Task: estimate the SevenNet-l3i5 (machine-learned potential) result for CsNdO2 (R-3m).
Answer: conventional cell volume (hexagonal axes, 12 atoms) 248.6 Å³

Task: estimate the DFT (r2SCAN) result for orthorhombic Pd4NbTi (Pmmm).
Answer: unit-cell volume (6 atoms) 92.16 Å³ and volume per atom 15.36 Å³